Simulation summary

orthorhombic SrS3 in Aea2; r2SCAN+rVV10; average QTAIM atomic volume of Sr 18.8 Å³; average QTAIM atomic volume of S 26.5 Å³
rhombohedral SrLa2Co in R-3m; DFT (r2SCAN); mean interband ε″ (800–2500 nm) 37